zinc selenite (ZnSeO3) in P2_1/c, #14 by r²SCAN => formation enthalpy -1.2 eV/atom; vs measured: ZnSeO3 (β): formation enthalpy -652.7 kJ/mol (single crystal, 298.15 K, solution calorimetry)
CaMn2Al9 in P6/mmm, #191 by r²SCAN => plasma energy ħω_p 2.89 eV, RMS Fermi velocity 5.35 ×10⁵ m/s, λ × ρ0 35.2 ×10⁻¹⁶ Ω m², minimum plasma frequency 1.19 eV, ħω_p (max) 4.72 eV, best-axis ρλ 14.2 ×10⁻¹⁶ Ω m²